Calculated properties

| Crystal | Space group | Method | Result |
|---|---|---|---|
| Ti2NiGe2 | C2/m | r2SCAN meta-GGA | mean atoms-in-molecules (AIM) basin volume for Ti 11.0 Å^3; mean atoms-in-molecules (AIM) basin volume for Ni 14.1 Å^3; mean atoms-in-molecules (AIM) basin volume for Ge 18.8 Å^3 |
| FeB-type AgYb | - | r2SCAN meta-GGA | mean atoms-in-molecules (AIM) basin volume for Yb 19.5 Å^3; mean atoms-in-molecules (AIM) basin volume for Ag 30.9 Å^3 |